Calculated properties

At the r2SCAN level, NaCaIrH6 (F-43m) shows a ρ of 4.70 g/cm^3, a decomposition energy ΔE_d (compound minus competing phases) of -59 meV atom⁻¹ and a cohesive energy of 3.35 eV per atom.
In the lab, MnF2 (P42/mnm) shows a density of 3.922 g/cm³ (rutile, 298 K, X-ray density) and a cohesive energy of 4.44 eV per atom (heats of formation). At the r²SCAN+rVV10 level, rutile MnF2 (P42/mnm) shows a ρ of 4.00 g/cm^3, a decomposition energy ΔE_d (compound minus competing phases) of -159 meV atom⁻¹ and a cohesive energy of 4.65 eV per atom.
According to r2SCAN, ordered Cs0.5Li0.5Pb (Fd-3m) has a ρ of 5.80 g/cm^3, a decomposition energy ΔE_d (compound minus competing phases) of 27 meV atom⁻¹ and a cohesive energy of 2.33 eV per atom.
According to r²SCAN+rVV10, BaFe2(CN)4 (P1) has a ρ of 3.38 g/cm^3, a decomposition energy ΔE_d (compound minus competing phases) of 394 meV atom⁻¹ and a cohesive energy of 5.68 eV per atom.